DFT results

zinc-blende gallium phosphide [F-43m, #216], substitutional silicon on the phosphorus site, defect formation energy minimized over growth conditions | r2SCAN with HSE06 band edges | formation energy in the 0 charge state with the Fermi level at the valence band maximum: 1.34 eV | formation energy in the -1 charge state with the Fermi level at the valence band maximum: 1.56 eV
zinc-blende beryllium oxide, +1% equibiaxial strain in (110) | r2SCAN | crystal density: 2.976 g/cc | mean nearest-neighbour distance: 1.649 Å | minimum first-shell coordination distance d_min of O: 1.649 Å | maximum first-shell bond length around oxygen: 1.661 Å | lattice strain perpendicular to the (110) planes: -0.366 %; vs experiment: unstrained BeO (P63mc): density 2.9 g/cm³ (293 K)
Sr5Mo2N7 [P-1, #2] | r2SCAN | elastic stiffness constant C11: 135 GPa | elastic stiffness constant C12: 46.7 GPa | elastic stiffness constant C13: 50.7 GPa | elastic stiffness constant C22: 128 GPa | elastic stiffness constant C23: 47.6 GPa | elastic stiffness constant C33: 127 GPa
TiCuP [Pnma, #62] | r2SCAN | formation energy from the elements: -0.8 eV atom⁻¹
ordered Cd0.5Hg0.5GeP1.5As0.5 [P1, #1] | PBEsol | cell volume per atom: 23 Å^3/atom
TaPd [P4/nmm, #129], +1.6% [100] uniaxial strain, lateral dimensions fixed | SevenNet-0 (machine-learned potential) | minimum optical phonon frequency ω_min at the Γ point (imaginary modes negative): 82.62 1/cm
manganese titanate-II | r2SCAN | crystal density: 4.70 g/cc | energy relative to competing phases: 37 meV/atom | E_coh: 6.08 eV atom⁻¹; vs experiment: density 4.68 g/cm³ (LiNbO3 structure (MnTiO3-II))
NpP [Fm-3m] | r2SCAN | interband part of Im ε(ω) at a photon energy of 0.5 eV: 20 | interband part of Im ε(ω) at a photon energy of 0.75 eV: 13 | interband part of Im ε(ω) at a photon energy of 1 eV: 10 | interband part of Im ε(ω) at a photon energy of 1.25 eV: 11 | interband part of Im ε(ω) at a photon energy of 1.5 eV: 10 | interband part of Im ε(ω) at a photon energy of 2 eV: 8.2
MnIr6Ga5 [Cmmm, #65] | r2SCAN | Mn magnetic moment: 3.91 Bohr magnetons
Ba6Mo3O14 [P3, #143] | r2SCAN | magnetization M: 0.1 μB/atom
Cu3CrS4 [P-43m, #215], T/K = 300 | r2SCAN | cutoff frequency for 50% of the phonon heat transport: 33 1/cm | cutoff frequency for 90% of the phonon heat transport: 65 1/cm
CaWO4 [I41/a], +1.5% biaxial strain in the (001) plane | r2SCAN | minimum optical phonon frequency ω_min at the Γ point (imaginary modes negative): 90.54 1/cm | ε∞ (isotropic average): 3.561 | directionally averaged long-wavelength refractive index: 1.887 | refractive index difference ne − no: 0.007; vs experiment: unstrained CaWO4 (scheelite, I41/a): electronic permittivity 3.75 (along c), refractive index 1.918 (at 589 nm), size of the birefringence 0.017 (single crystal, natural gem mineral)
BaLaZn3In [P3m1, #156] | r2SCAN | density of states N(E) averaged over approximately EF ± 0.2 eV: 0.722 states/eV per atom
Zn2VN3 [Cmc21, #36] | r2SCAN + SOC | intrinsic a-axis conductivity per unit relaxation time (σa/τ) at T = 900 K: 0.0010 ×10¹⁸ per Ω m s | intrinsic electrical conductivity in the b direction divided by the relaxation time at 900 K: 0.00064 ×10¹⁸ per Ω m s | undoped electrical conductivity over relaxation time along the c axis at 900 K: 0.00086 ×10¹⁸ per Ω m s
CoPSe [Pbca] | r2SCAN | K0: 138 GPa
amorphous Zr0.62Ti0.12Si0.26 | r2SCAN (remark: a learned potential made the glass) | Kubo-Greenwood resistivity at 300 K: 189 μΩ cm